1. tetragonal Zr-Co-Ru compound Zr₃CoRu₂ [No. 123], V_Zr⁰, 2g (0, 0, 0.34), zirconium-rich growth: r2SCAN (remark: ends as Co on Zr's site beside a vacancy of Co) E_f (unrelaxed) 4.20 eV, total magnetic moment change ΔM -0.6 μB